First-principles data

[DFT-r2SCAN] Sc2Fe3Ir (P63/mmc): calculated band gap = 0.00 eV
[PBEsol+DMFT] CuInO3 (R3m): calculated band gap = 0.00 eV
[DFT-PBEsol] Fr2NaGaCl5F (I4mm), +3.6% shear strain between [110] and [001]: calculated band gap = 2.96 eV
[DFT-r2SCAN] BaLaMgNbO6 (F-43m): calculated band gap = 3.51 eV
[DFT-HSE06] SrYMgZr2N5 (P3m1): calculated band gap = 1.33 eV
[DFT-HSE06] Mn2Co4Al3In3 (I4/mmm): calculated band gap = 0.00 eV
[r2SCAN+U] TlCo2PaO6 (Cmcm): calculated band gap = 2.20 eV
[r2SCANh] Mg3BN3 (P63/mmc): calculated band gap = 2.51 eV